{"compound": "YCdPb", "space_group": "F-43m", "method": "PET-OMAD-S (machine-learned potential)", "C11 [GPa]": 39.35, "C12 [GPa]": 45.03, "C44 [GPa]": -0.10}